First-principles data

According to r2SCAN, LaPdAl2 (Cmcm, #63) has an average volume per atom of 21.5 Å^3/atom.